First-principles data

With r2SCAN+U, we obtain for cubic strontium nickelate a centroid of the phonon DOS of 247 cm^-1, an equivalent Debye temperature for the first phonon frequency moment of 474 K, a zero-point energy (ZPE) of 45.9 meV/atom and a cV(298 K) of 0.560 kJ/(kg K).
With r2SCAN, we obtain for Mg₂Au₅Ga in Pbam an orbital-resolved DOS at EF for Au 5d (eV⁻¹ per Au atom) of 0.068, an orbital-resolved DOS at EF for Ga 4s (eV⁻¹ per Ga atom) of 0.12 and an orbital-resolved DOS at EF for Ga 4p (eV⁻¹ per Ga atom) of 0.34.
With PET-OMat-S (machine-learned potential), we obtain for PbCdSn₂Te₄ in P2/m (uniaxially strained by -2.4% along [001]) a minimum optical phonon frequency ω_min at the Γ point (imaginary modes negative) of 15.70 cm^-1.
With r2SCAN+rVV10, we obtain for melt-quenched amorphous SiO₂-La₂O₃-ZrO₂ (molar ratio 57.1:14.3:28.6) (remark: a learned potential made the glass) a Cahill–Pohl κ_min at room temperature of 0.95 W m⁻¹ K⁻¹, a Cahill–Pohl κ_min(T → ∞) of 1.1 W m⁻¹ K⁻¹, a P-wave velocity VP of 5.28 km/s and a transverse sound velocity of 2.84 km/s.